Calculated properties

| compound | space group | case | functional | result |
|---|---|---|---|---|
| Ba8Te4Se3S | R-3m | - | HSE | computed band gap with spin-orbit coupling 2.11 eV |
| cubic perovskite BaBiO3 | - | (210)-oriented surface, half a plane of BiO2 termination above BaO | r²SCAN | outer atoms move out from slab middle (O) -0.43 Å; outer atoms move out from slab middle (Bi) -0.10 Å |